1. orthorhombic CuFe2S3: PBE+D3 (remark: D3 may have made this false; in its own antiferromagnetic order) total spin moment 0.00 μB/formula unit
2. Zr4CoPd [P4/mmm]: PBEsol total spin moment 0.44 μB/formula unit
3. HfGe2O6 [P-31m]: r2SCAN total spin moment 0.00 μB/formula unit
4. Ti3O5 (trititanium pentoxide) [P1]: r2SCAN+U total spin moment 0.00 μB/formula unit
5. Heusler MnCo2Ti: LDA total spin moment 4.73 μB/formula unit
6. ZrCo3B2 [R-3m]: r2SCAN total spin moment 0.00 μB/formula unit
7. W2MoO9 [P2]: HSE06 total spin moment 0.00 μB/formula unit
8. AgCo8 [I4/mmm]: AM05 (remark: another spin order may be lower) total spin moment 13.16 μB/formula unit
9. GdSc5TeO12 [P1]: HISS (remark: another spin order may be lower) total spin moment 7.00 μB/formula unit
10. Cu2MgGeTe4 [I-42m]: r2SCAN total spin moment 0.00 μB/formula unit
11. K2Li4UO6 [P-3m1]: r2SCAN total spin moment 0.00 μB/formula unit
12. Sc2BeB3 [P6/mmm]: r2SCAN total spin moment 0.00 μB/formula unit